Fe2Ti4As3 (Amm2) was studied in r²SCAN, where its shear elastic modulus equals 86 GPa and its Young's modulus equals 216 GPa.

PdAgTl2F6 (I4/m) was studied in r²SCAN, where its occupation n_4d per Pd atom equals 8.1, its palladium 4d band centre (filled states only, Fermi level at zero) equals -3.14 eV, its occupation n_2p per F atom equals 5.6 and its fluorine 2p band centre (filled states only, Fermi level at zero) equals -4.64 eV.

edgarbaileyite (Hg6Si2O7) was studied in GW (G₀W₀@r2SCAN), where its theoretical direct band gap equals 3.19 eV, its quasiparticle weight at the valence band maximum equals 0.78, its renormalisation factor Z at the conduction-band minimum equals 0.80 and its theoretical lowest direct energy gap with spin–orbit effects equals 3.21 eV.

SnPtS3Se (C2/m) was studied in PET-OMAD-S (machine-learned potential), where its polycrystalline shear modulus in the Voigt-Reuss-Hill approximation equals 24.08 GPa, its E_Hill equals 60.13 GPa, its Poisson's ratio (Voigt–Reuss–Hill average) equals 0.249, its speed of sound (longitudinal, polycrystalline) equals 3.459 km/s, its S-wave velocity of the polycrystalline material equals 2.001 km/s and its elastic Debye temperature θD equals 234.2 K.

Mn2VSn (Fm-3m) was studied in r²SCAN, where its DOS at EF with SOC equals 0.19 per eV per atom.

GaZnPd2Sc4 (R-3m) was studied in r²SCAN, where its second-order elastic constant C11 equals 163 GPa, its second-order elastic constant C12 equals 76.1 GPa, its second-order elastic constant C13 equals 66.8 GPa, its second-order elastic constant C33 equals 170 GPa, its second-order elastic constant C44 equals 35.6 GPa and its second-order elastic constant C14 equals -12.8 GPa.

Cu3Ba3Si2 (R-3m) was studied in r²SCAN, where its interband contribution to ε2 at 3 eV equals 8.4 and its interband contribution to ε2 at 5 eV equals 6.4.

Within r²SCAN, ZrSr4N4 (P-1) is found to have an rms displacement u_rms of Sr along [100] at T = 298 K of 0.095 Å, an rms displacement of Sr along the b axis at 298 K of 0.092 Å, a u_rms,∥c(Sr, 298 K) of 0.096 Å, an rms displacement u_rms of Zr along [100] at T = 298 K of 0.070 Å, an rms displacement of Zr along the b axis at 298 K of 0.068 Å and a u_rms,∥c(Zr, 298 K) of 0.072 Å.

Cs vacancy in Cs2I4O11 (P21/c) (site 4e at 0.12 0.25 0.06, in equilibrium with the phases into which the crystal would decompose) was studied in r2SCAN with HSE06 band edges, where its defect formation energy E^f for a mid-gap Fermi level equals 0.31 eV.

Al6CoWMo (P2) was studied in PBEsol+DMFT, where its maximum long-time d-shell magnetic moment in the paramagnetic phase equals 0.182 μB, its largest instantaneous d-electron local moment equals 1.747 μB and its quasiparticle mass renormalisation equals 1.158.

Pd3Cs2S4 (P63/mmc) was studied in r2SCAN+rVV10 shifted to the HSE06 gap, where its theoretical offset of the absorption onset above the band gap equals 0.18 eV, its energy at which direct absorption first reaches 10 per micrometre equals 2.77 eV, its direct-transition absorption coefficient α(589 nm) equals 0.00 per μm and its photovoltaic efficiency limit of a 0.5 μm film from direct optical transitions equals 10.8 %.

Within r²SCAN, Al2Zn (Pnma) is found to have a theoretical Eg of 0.0 eV.

Lu3W on amorphous Al2O3 was studied in r2SCAN with HSE06 band edges (remark: a learned potential made the glass; doubtful), where its hole barrier height equals 4.926 eV.

Within rVV10, AlHgSCl (P3m1) (remark: doubtful) is found to have an effective mass of electrons of 0.33 m₀.

Within r²SCAN, strontium orthostannate (P42/ncm) (at 300 kelvin) is found to have a median phonon MFP for thermal transport of 5.0 nm, a median group velocity vg of the heat carriers of 2.8 km/s and a τ_median of heat-conducting phonons of 2.4 ps.

Au4ZrSc3 (R-3m) was studied in r²SCAN, where its V/N equals 20 Å3/atom.

AlTi3C (Pm-3m) ((001) biaxial strain, ε∥ = +2.4%, ε⊥ = 0) was studied in r²SCAN, where its lowest zone-center optical phonon frequency (negative if imaginary) equals 203.1 1/cm.

Within r2SCAN+rVV10, from the Fermi surface, SnAg2Cu2 (P4/m) is found to have an average Drude plasma frequency of 7.03 eV.

Ba5P4 (Pnma) was studied in r2SCAN+rVV10, where its bulk modulus equals 37 GPa.

Within r2SCAN+U, PuRbCs2Cl6 (P21/c) is found to have a shortest Pu–Cl bond length of 2.72 Å, a shortest Rb–Cl bond length of 3.19 Å and a shortest Cs–Cl bond length of 3.50 Å.

GaAlSSe2 (Pmm2) (m/n superlattice, m = 2, n = 2) was studied in GGA-PBEsol, where its E_f equals -0.7 eV per atom.

Within r²SCAN, P substituting for Sb in La2AsSb (R-3m) (1 in 7) is found to have a N(E) within ~0.4 eV of EF of 0.121 states/eV per atom.

Within PET-OMAD-S (machine-learned potential), SnKH (Ama2) is found to have a lowest zone-center optical phonon frequency (negative if imaginary) of 51.68 1/cm.

Cs2RbUS4 (P2/m) was studied in HSE, where its theoretical Eg equals 2.2 eV.